Computed values

With hybrid DFT (HSE06), we obtain for AgBi5S8 [C2/m, no. 12] an elastic modulus E at the HSE06 level of 44 GPa, a shear modulus of elasticity of 17 GPa, a B0 of 36 GPa, a modulus of rigidity for the most compliant shear plane and direction of 7.6 GPa and a minimum of the anisotropic Poisson's ratio of -0.071.

Calculations on rutile GeO2 with hybrid DFT (HSE06) yield an elastic modulus E at the HSE06 level of 377 GPa, a HSE06 shear modulus G of 151 GPa and a B0 of 253 GPa. Measurements on GeO2 (P42/mnm) find a Young's modulus of 378 GPa (tetragonal), a shear modulus of 150.8 GPa (rutile structure, 298 K, isotropic average) and a bulk modulus of 265 GPa (rutile type, K' fixed at 4, high-pressure X-ray diffraction).